- HfSiSe4 (I4_1/amd): MACE-MPA-0 (machine-learned potential) cell volume V (Z = 4) 618.6 Å³
- Ti2Nb2SiC3 (P6_3/mmc): r²SCAN volume of the conventional unit cell 190.7 Å³, number of atoms in the cell 16
- manganese monoxide (I-4m2): HSE06 conventional cell volume 52.36 Å³, number of atoms in the cell 4, volume per atom 13.09 Å³
- YTh5 (Cmmm): r²SCAN unit cell volume 386.8 Å³, number of formula units Z 2, volume per atom 32.23 Å³
- Co3RhSi2 (P4/mmm): r²SCAN unit cell volume (6 atoms) 68.34 Å³
- Ba2Ca2SiGeSe8 (Pm): PBEsol unit-cell volume 383.7 Å³, number of formula units Z 1
- T′-neodymium cuprate: LDA unit cell volume 182.3 Å³, number of atoms in the cell 14
- SrZrO3 (Pnma): r2SCAN+rVV10 unit-cell volume (Z = 4) 275.4 Å³
- SnZnO2 (P-1): PBEsol volume of the conventional unit cell 238.1 Å³, number of atoms in the cell 16
- Y2Mn2Ga2B (C2/m): r2SCAN+rVV10 unit cell volume 230.9 Å³, number of formula units Z 2
- BaPdSb (P-6m2): r2SCAN+rVV10 conventional cell volume 89.10 Å³, number of atoms in the cell 3
- ThCr4Al8 (I4/mmm): r²SCAN cell volume V (26 atoms) 428.7 Å³
- Mn3(SeO3)4 (P-1): r2SCAN+U+rVV10 unit cell volume (38 atoms) 529.0 Å³, volume per atom 13.92 Å³
- Pd7Sn4 (P3_121): r²SCAN conventional cell volume 1148 Å³, number of formula units Z 6
- ThCr2Si2-type BaCo2As2 (I4/mmm): PBE conventional cell volume 200.1 Å³, number of atoms in the cell 10
- ZnCdO2 (P-4m2): MACE-MPA-0 (machine-learned potential) unit cell volume 58.08 Å³, number of formula units Z 1, volume per atom 14.52 Å³
- Bi (C2/m): r2SCAN+rVV10 cell volume (4 atoms) 132.8 Å³
- Nb2CN (P4/nmm): PET-OMAD-S (machine-learned potential) unit cell volume 86.45 Å³, number of atoms in the cell 8
- NaRh(CN)2 (Cm): r²SCAN unit-cell volume (Z = 2) 188.6 Å³
- TaWV2Ge2 (P4mm): optB88-vdW volume of the conventional unit cell (Z = 1) 90.93 Å³
- PbWF6 (I4/m): MACE-MPA-0 (machine-learned potential) (remark: doubtful) unit-cell volume (16 atoms) 365.7 Å³
- mercury(II) fluoride (P-6m2): r²SCAN volume of the unit cell 278.3 Å³, number of formula units Z 6, volume per atom 15.46 Å³
- SrAgIn2Sn (I4mm): HSE06 cell volume 272.9 Å³, number of formula units Z 2
- CuHg2AlS4 (I-4): r²SCAN unit cell volume (16 atoms) 349.0 Å³
- Pd3TeSe5 (R3): r²SCAN unit cell volume (hexagonal axes, 27 atoms) 572.6 Å³
- CoPtCu10 (C2/m): PET-OMat-S (machine-learned potential) volume of the unit cell 290.8 Å³, number of atoms in the cell 24
- Tl2HgNpBr8 (P2/m): r2SCAN+rVV10 cell volume 439.3 Å³, number of formula units Z 1
- CaVSi2O6 (C2/c): r2SCAN+U unit cell volume 452.4 Å³, number of formula units Z 4, volume per atom 11.31 Å³
- As4S3Se3 (Cm): PBE+D3(BJ) unit cell volume 433.4 Å³, number of formula units Z 2
- Al2NP (Pmc2_1): PET-OMAD-S (machine-learned potential) unit cell volume (8 atoms) 117.8 Å³
- CuAlTe2 (I-42d): PET-MAD-S 1.6 (machine-learned potential) unit cell volume 438.9 Å³, number of formula units Z 4, volume per atom 27.43 Å³
- FeB-type hafnium monosilicide (Pnma): PBE unit cell volume (8 atoms) 137.3 Å³, volume per atom 17.17 Å³